{"compound": "RuAl(110) on a ZrS3(001) substrate", "method": "r2SCAN+rVV10 with HSE06 band edges", "remark": "this method failed a lab check: a barrier's change between two metals on one substrate", "Schottky barrier Φ_n [eV]": 0.38, "Schottky barrier Φ_p [eV]": 1.58}
{"compound": "Zn(0001) on a Cs2P3(111) substrate", "method": "r2SCAN+rVV10 with HSE06 band edges", "remark": "this method failed a lab check: a barrier's change between two metals on one substrate", "Schottky barrier Φ_n [eV]": 1.09, "Schottky barrier Φ_p [eV]": 0.30}
{"compound": "Si(110) with an Ir2Si overlayer", "method": "r2SCAN with HSE06 band edges", "Schottky barrier Φ_n [eV]": 0.679, "Schottky barrier Φ_p [eV]": 0.440}
{"compound": "Si3Ge–a-Hf0.7Ti0.3O2 interface", "method": "r2SCAN with hybrid band edges", "remark": "a learned potential made the glass; this method failed its lab check", "conduction band discontinuity (Hf0.7Ti0.3O2 minus Si3Ge) [eV]": 0.998, "valence band discontinuity (barrier for holes from Si3Ge into Hf0.7Ti0.3O2) [eV]": 3.378}
{"compound": "AlN(10-10) with a ZrBi overlayer", "method": "r2SCAN with HSE06 band edges", "remark": "this method failed its lab check", "Schottky barrier Φ_n [eV]": 2.31, "Schottky barrier Φ_p [eV]": 3.30}
{"compound": "W(110) deposited on SrO(001)", "method": "r2SCAN+rVV10 with HSE06 band edges", "Schottky barrier Φ_n [eV]": 1.57}
{"compound": "Si→Ga substitution at the Y3Si5(0001)/Si(111) junction interface", "system": "incorporated dose: 1.3x10^14 at/cm2", "method": "HSE06", "remark": "a nearly equal site gives another shift; an idealized interface; the same calculation in r2SCAN failed its lab check", "n-type Schottky barrier height [eV]": 0.46, "barrier height for hole injection from the contact [eV]": 0.69}
{"compound": "Cu(100) on a hexagonal CdSe(10-10) substrate, coincidence cell 4", "method": "r2SCAN+rVV10 with HSE06 band edges", "remark": "this method failed a lab check: a barrier's change between two metals on one substrate", "Schottky barrier Φ_n [eV]": 0.00923, "Schottky barrier Φ_p [eV]": 1.45, "measured": "Cu on CdSe: Schottky barrier for electrons = 0.33 eV (298 K, vacuum-cleaved surface, photoresponse)"}